Within PET-OMat-S (machine-learned potential), MnFe3Ni (I4mm) is found to have a conventional cell volume of 113.5 Å³ and a number of formula units Z of 2. SiC (R3m) was studied in PBEsol, where its volume of the unit cell (hexagonal axes, Z = 12) equals 255.3 Å³. Al2MnPu (Cmcm) was studied in r2SCAN, where its volume of the unit cell equals 286.6 Å³ and its number of formula units Z equals 4. Within r2SCAN, IrNi6 (P63/m) is found to have a unit cell volume (14 atoms) of 156.5 Å³.